[DFT (r2SCAN)] GaSi3C3N in Pm, interstitial Br: change in cell volume induced by one extra bromine atom = 23.7 Å^3, M_tot(host cell + one Br atom) − M_tot(host cell) = 1 μ_B